Simulation summary

r2SCAN+rVV10 predicts that tetragonal SnHfO$_4$ [I4$_1$/a] has a volume of the conventional unit cell (Z = 4) of 269.3 Å³.
GGA-PBEsol predicts that orthorhombic La$_4$SeS$_3$F$_4$ [Fmm2] has a volume of the conventional unit cell of 940.8 Å³ and a number of formula units Z of 4.
HSE predicts that tetragonal Au$_2$CuAsS$_4$ [I$\bar{4}$2m] has a volume of the conventional unit cell (16 atoms) of 334.8 Å³.
r²SCAN gives In5Zr5Nb4N6 [P3m1] a volume of the conventional unit cell of 312.0 Å³ and a number of formula units Z of 1.